Computed values

formula & space group & method & highest polar longitudinal frequency [cm-1] \\
\hline
AgGaSe2 & P-4m2 & r²SCAN and r²SCAN+rVV10 & 285 \\